r2SCAN with HSE06 band edges run on SrSnO₃ [Imma, #74], Sr_{Sn} (remark: further charges may be stable; The perfect crystal gains by a distortion that a defect or a carrier set off in another calculation, so it is probably unstable at 0 K, and these numbers are for the undistorted form) finished: N_unpaired (q = 0) = 0.00, N_unpaired (q = -1) = 1, N_unpaired (q = -2) = 0.00
r2SCAN+rVV10 with HSE06 band edges run on wurtzite CdSe [P63mc], Cr on Cd's site finished: N_unpaired (q = +2) = 2, N_unpaired (q = +1) = 3, N_unpaired (q = 0) = 4